{"compound": "RuAg", "space_group": "P4/mmm", "method": "DFT-PBEsol", "volume of the unit cell (2 atoms) [Å³]": 29.88}
{"compound": "KLi4Br5", "space_group": "Cmc21", "method": "r²SCAN+rVV10", "volume of the unit cell [Å³]": 1105, "number of atoms in the cell": 40}